Calculated properties

Within r2SCAN meta-GGA, Sc3NiRh2Sn3 (space group No. 189) is found to have an energy above hull of 0.0 meV/atom, a cohesive energy of 4.99 eV/atom, a states at Fermi level of 0.27 per eV per atom, an unenhanced Sommerfeld coefficient of 5.76 mJ/(mol K²), a density of 7.68 g/cm³ and a formation energy with spin-orbit coupling of -0.837 eV/atom.
Within r2SCAN meta-GGA, Zr2Cr4Fe3C3 (space group C2/c) is found to have an energy above hull of 141 meV/atom, a cohesive energy of 5.37 eV/atom, a states at Fermi level of 0.51 per eV per atom, an unenhanced Sommerfeld coefficient of 14.4 mJ/(mol K²) and a density of 6.90 g/cm³.
Within r2SCAN meta-GGA, Y2Mo4Cu3C3 (space group No. 15) is found to have an energy above hull of 72 meV/atom, a cohesive energy of 5.64 eV/atom, a states at Fermi level of 0.50 per eV per atom, an unenhanced Sommerfeld coefficient of 14.0 mJ/(mol K²) and a density of 7.71 g/cm³.
Within r2SCAN meta-GGA, Co2Ir (space group Cm) is found to have an energy above hull of 22 meV/atom, a cohesive energy of 5.50 eV/atom, a states at Fermi level of 0.78 per eV per atom, an unenhanced Sommerfeld coefficient of 5.52 mJ/(mol K²), a density of 14.09 g/cm³ and a formation energy with spin-orbit coupling of 0.015 eV/atom.
Within r2SCAN meta-GGA, Y4Pt3Ga16 (space group No. 123) is found to have an energy above hull of 0.0 meV/atom, a cohesive energy of 4.11 eV/atom, a states at Fermi level of 0.22 per eV per atom, an unenhanced Sommerfeld coefficient of 11.7 mJ/(mol K²), a density of 8.15 g/cm³ and a formation energy with spin-orbit coupling of -0.669 eV/atom.
CrMnB4 (space group No. 71) was studied in r2SCAN meta-GGA, where its energy above hull equals 9 meV/atom, its cohesive energy equals 5.60 eV/atom, its states at Fermi level equals 0.27 per eV per atom, its unenhanced Sommerfeld coefficient equals 3.84 mJ/(mol K²) and its density equals 5.27 g/cm³.
Within r2SCAN meta-GGA, LaZrNi10 (space group No. 47) is found to have an energy above hull of 20 meV/atom, a cohesive energy of 4.93 eV/atom, a states at Fermi level of 0.71 per eV per atom, an unenhanced Sommerfeld coefficient of 20.2 mJ/(mol K²) and a density of 8.54 g/cm³.
Within r2SCAN meta-GGA, Ba2AuGa (space group No. 11) is found to have an energy above hull of 43 meV/atom, a cohesive energy of 3.18 eV/atom, a states at Fermi level of 0.46 per eV per atom, an unenhanced Sommerfeld coefficient of 4.36 mJ/(mol K²), a density of 6.54 g/cm³ and a formation energy with spin-orbit coupling of -0.603 eV/atom.